Computed values

Within DFT (PBEsol), Co4Pt5Cu (space group Cm) is found to have a conventional cell volume (20 atoms) of 262.0 Å³.
Cs2NaGaF6 (space group Fm-3m) was studied in PET-OMat-S (machine-learned potential), where its conventional cell volume equals 691.8 Å³, its number of formula units Z equals 4 and its volume per atom equals 17.30 Å³.
Within DFT (r2SCAN), davanite (K2TiSi6O15) is found to have a conventional cell volume (24 atoms) of 319.0 Å³.
Zr3Ni3Bi4 (space group I-43d) was studied in DFT (r2SCAN), where its conventional cell volume (Z = 4) equals 807.2 Å³ and its volume per atom equals 20.18 Å³.
Within DFT (PBEsol), AgCdAl8 (space group R3m) is found to have a conventional cell volume (hexagonal axes) of 500.7 Å³ and a number of formula units Z of 3.
Within DFT (PBEsol), CuCrO2 (space group C2/m) is found to have a conventional cell volume of 83.76 Å³ and a number of formula units Z of 2.
Ge2O3 (space group P21/c) was studied in DFT (r2SCAN), where its conventional cell volume (20 atoms) equals 219.1 Å³.
IrBr2I2 (space group Cmmm) was studied in r²SCAN+D3(BJ), where its conventional cell volume equals 287.5 Å³ and its number of atoms in the cell equals 10.
Al3GaSb4 (space group P-43m) was studied in DFT (PBEsol), where its conventional cell volume equals 233.3 Å³, its number of formula units Z equals 1 and its volume per atom equals 29.16 Å³.
sodium thioantimonate(III) (Na3SbS3) (space group R3c) was studied in revPBE+D3(BJ), where its conventional cell volume (hexagonal axes, 42 atoms) equals 907.6 Å³.
Au(AsF6)F2 (space group P-1) was studied in r²SCAN+D4, where its conventional cell volume equals 295.6 Å³, its number of formula units Z equals 2 and its volume per atom equals 14.78 Å³.
W2MoCrN4 (space group P-62m) was studied in PET-OMat-S (machine-learned potential), where its conventional cell volume equals 232.9 Å³ and its number of formula units Z equals 3.
CeIrGeH (space group P-6m2) was studied in DFT (r2SCAN), where its conventional cell volume (Z = 1) equals 62.56 Å³ and its volume per atom equals 15.64 Å³.
Within DFT (r2SCAN), Sc4GeTe4 (space group C2/m) is found to have a conventional cell volume of 486.2 Å³ and a number of atoms in the cell of 18.
Pb3GeO5 (space group P1) was studied in r²SCAN+rVV10, where its conventional cell volume equals 149.8 Å³ and its number of formula units Z equals 1.
Within rVV10, AlInGa2O6 (space group Cm) is found to have a conventional cell volume of 230.2 Å³ and a number of formula units Z of 2.
Within PET-MAD-S 1.6 (machine-learned potential), Cs2PdAgF6 (space group Fm-3m) is found to have a conventional cell volume of 686.8 Å³ and a number of formula units Z of 4.
Ta2Zr (space group C2/m) was studied in PET-OMAD-S (machine-learned potential), where its conventional cell volume (Z = 2) equals 114.1 Å³ and its volume per atom equals 19.01 Å³.
Within DFT (PBEsol), NbMo3CN3 (space group P3m1) is found to have a conventional cell volume (Z = 1) of 81.37 Å³.
Within PET-OMat-S (machine-learned potential), BaCaTi2O6 (space group Fm-3m) is found to have a conventional cell volume of 498.9 Å³ and a number of atoms in the cell of 40.
FeRu (space group P4/mmm) was studied in r²SCAN+rVV10 (remark: doubtful), where its conventional cell volume (Z = 1) equals 23.55 Å³ and its volume per atom equals 11.77 Å³.
BaSc3Sb (space group I4/mmm) was studied in r²SCAN+rVV10, where its conventional cell volume equals 595.0 Å³ and its number of formula units Z equals 4.
Within PET-OMat-S (machine-learned potential), Ti3Co2Cu (space group P4/mmm) is found to have a conventional cell volume (Z = 1) of 81.82 Å³.
Within DFT (PBE), Mo6PtAl (space group Pm-3) is found to have a conventional cell volume of 124.3 Å³ and a number of formula units Z of 1.